* IrPdZnGa in No. 216: r2SCAN states at the Fermi level 0.39 per eV per atom
* HoYNBr3 in No. 12: r²SCAN+rVV10 formation energy -2.14 eV per atom